Calculated properties

[r²SCAN+U+rVV10 shifted to the HSE06 gap] NaFe2(SO3)2(OH)·H2O [P-1, triclinic]: refractive index at 589 nm in a direction 47° from the b axis = 1.68, refractive index n for 589 nm light polarised at 28° to the c axis = 1.78, index of refraction at 589 nm along a principal axis tilted 10° from a = 1.79
[r²SCAN + spin-orbit coupling] beta-TeO3, CB electrons: (S²σ/τ)_max at T = 300 K = 3.0 ×10¹⁰ W/(m K² s), (S²σ/τ)_max at T = 600 K = 8.1 ×10¹⁰ W/(m K² s), (S²σ/τ)_max at T = 900 K = 15 ×10¹⁰ W/(m K² s)
[PET-MAD-S 1.6 (machine-learned potential)] Hf3MoC4 [I4/mmm, tetragonal]: Voigt–Reuss–Hill shear modulus = 151.0 GPa, polycrystalline Young's modulus (Hill) = 376.3 GPa, elastic stiffness c11 = 528.4 GPa, elastic stiffness c12 = 114.2 GPa, elastic stiffness c13 = 98.06 GPa, elastic stiffness c33 = 545.9 GPa
[PBEsol] CaHf3S6 [C2/m]: mass per unit volume = 5.86 g/cc, energy relative to competing phases = -5 meV/atom, DOS at EF = 0.32 per eV per atom